Co2Cu3In5 [P3m1, no. 156] | AM05 (remark: another spin order may be lower) | magnetic moment 1.29 μB per formula unit
PSI2Cl [Pnma, no. 62] | r²SCAN+D4 | magnetic moment 0.00 μB per formula unit